Simulation summary

r2SCAN+rVV10 run on Y4GaSbTe2 (P2/m, No. 10) finished: free-carrier plasma frequency = 2.11 eV, Fermi-surface rms average of v_F = 4.40 ×10⁵ m/s, ρ·λ = 52.8 ×10⁻¹⁶ Ω m², minimum plasma frequency = 1.95 eV, ω_p,max = 2.27 eV, resistivity scaling figure of merit ρλ for the best axis = 43.8 ×10⁻¹⁶ Ω m²